{"compound": "rhombohedral Ag₅Pt₃", "space_group": "R3̄m", "system": "cadmium substitutional on silver (Cd_Ag) (site 1 of 3), 1 in 20", "method": "HSE12s", "density of states within about 0.4 eV of the Fermi level [states/eV per atom]": 0.297}
{"compound": "rhombohedral F₆NaRh", "space_group": "R3̄", "method": "mBEEF", "formation energy [eV/atom]": -2.01}
{"compound": "rhombohedral Ba₃CoO₆Sc", "space_group": "R3̄c", "system": "at 300 K", "method": "r2SCAN+U", "cubic forces at classical thermal displacements percent of harmonic": 14, "four phonon percent of heat carrying phonons scattering": 4, "tunnelling percent of conductivity": 6}
{"compound": "tetragonal NiTiZr", "space_group": "P4/nmm", "method": "r2SCAN", "interband ε2 (0.5 eV)": 23, "interband ε2 (0.75 eV)": 24, "interband ε2 (1 eV)": 36, "interband ε2 (1.25 eV)": 35, "interband ε2 (1.5 eV)": 33, "interband ε2 (2 eV)": 22}
{"compound": "InGeSbO6", "space_group": "P42nm", "method": "r2SCAN", "mean longitudinal polar phonon [meV]": 74}
{"compound": "rhombohedral HgPb₄SSe₄", "space_group": "R3m", "method": "M05-2X", "calculated smallest direct gap [eV]": 3.933}
{"compound": "trigonal barium cadmium niobate (Ba₃CdNb₂O₉)", "space_group": "P3̄m1", "method": "r2SCAN", "field gradient Vzz (Cd) [×10²¹ V/m²]": -2.23, "field gradient's asymmetry (Cd)": 0.00, "field gradient Vzz (Nb) [×10²¹ V/m²]": 1.31, "field gradient's asymmetry (Nb)": 0.00, "quadrupole coupling size (Nb) [MHz]": 10.1, "highest NQR line (Nb) [MHz]": 1.68}
{"compound": "tetragonal CrGa₅Hf", "space_group": "P4/mmm", "method": "r2SCAN", "field gradient Vzz (Hf) [×10²¹ V/m²]": -1.41, "field gradient's asymmetry (Hf)": 0.00, "quadrupole coupling size (Hf) [MHz]": 115, "highest NQR line (Hf) [MHz]": 24.6, "field gradient Vzz (Cr) [×10²¹ V/m²]": -0.25, "field gradient's asymmetry (Cr)": 0.00}
{"compound": "orthorhombic magnesium chromate(VI) (MgCrO₄)", "space_group": "Cmcm", "system": "CB electrons", "method": "r2SCAN+SOC", "highest power factor over relaxation time (300 K) [×10¹⁰ W/(m K² s)]": 12, "highest power factor over relaxation time (600 K) [×10¹⁰ W/(m K² s)]": 26, "highest power factor over relaxation time (900 K) [×10¹⁰ W/(m K² s)]": 31}
{"compound": "MoNi₃/6H-SiC(0001̄)", "method": "r2SCAN with HSE06 band edges", "remark": "this method failed its lab check", "electron barrier [eV]": 1.42, "hole barrier [eV]": 1.49}
{"compound": "triclinic C₁₄H₁₃N₃O₂S", "space_group": "P1̄", "method": "r2SCAN+rVV10", "electron effective mass [m_e]": 19.00}
{"compound": "tetragonal AlCrIr₂", "space_group": "I4/mmm", "method": "r2SCAN", "states at the Fermi level per eV per atom of its element (Ir 5d)": 0.39, "states at the Fermi level per eV per atom of its element (Cr 3d)": 0.63, "states at the Fermi level per eV per atom of its element (Al 3p)": 0.10}